DFT results

| Crystal | Space group | Functional | Result |
|---|---|---|---|
| CsPbCl3 | Amm2 | PBE | cell volume V 734.0 Å³; number of atoms in the cell 20 |
| PbSnSe2 | Pmm2 | r2SCAN | cell volume V 115.3 Å³; number of atoms in the cell 4 |
| Pt2Ni2SiGe3 | Pm | PBEsol | cell volume V (8 atoms) 114.9 Å³; volume per atom 14.36 Å³ |
| Zr3Si | P42/n | PET-MAD-S 1.6 (machine-learned potential) | cell volume V 669.2 Å³; number of formula units Z 8; volume per atom 20.91 Å³ |
| Rh | Fm-3m | PBEsol | cell volume V 54.01 Å³; number of atoms in the cell 4 |
| zinc-blende GaSb | F-43m | r²SCAN+rVV10 | cell volume V 227.4 Å³; number of atoms in the cell 8 |
| Ca2Cl3F | C2/c | r²SCAN+rVV10 | cell volume V 506.6 Å³; number of formula units Z 4 |
| BaCuZn2 | R3m | PET-OMat-S (machine-learned potential) | cell volume V (hexagonal axes, 12 atoms) 289.4 Å³ |
| Sr2CuCl6 | P21/c | r²SCAN+rVV10 | cell volume V 437.9 Å³; number of atoms in the cell 18; volume per atom 24.33 Å³ |
| Ni2Al2Si | P2/m | r2SCAN | cell volume V (10 atoms) 129.3 Å³ |
| V72SnGe23N24 | Fmm2 | r2SCAN | cell volume V 5683 Å³; number of atoms in the cell 480 |
| BaCa2 | P-3m1 | r²SCAN+rVV10 | cell volume V (3 atoms) 145.6 Å³; volume per atom 48.52 Å³ |
| Mn3Ir | P63/mmc | r2SCAN | cell volume V 113.0 Å³; number of atoms in the cell 8 |
| Zr4GaC2 | P63/mmc | r²SCAN+rVV10 | cell volume V (14 atoms) 238.3 Å³ |
| NiAl | R-3m | LDA | cell volume V (hexagonal axes) 71.26 Å³; number of formula units Z 3 |
| MgIr2O6 | P42/mnm | r2SCAN | cell volume V 189.7 Å³; number of formula units Z 2 |